Calculated properties

monoclinic VO2 (vanadium dioxide) (space group #15) / r2SCAN+U (remark: the magnetic order is undecided) / highest magnetic moment on any atom: 1.50 μ_B / magnetic polarization J: 0.33 T / min(E_non-FM) − EFM: 1 meV per magnetic atom
Mo3As5 (space group Pm) / r2SCAN+rVV10 / highest magnetic moment on any atom: 0.36 μ_B / magnetic polarization J: 0.00 T / absolute value of the spin polarization at EF: 0.00 % / min(E_non-FM) − EFM: -5 meV per magnetic atom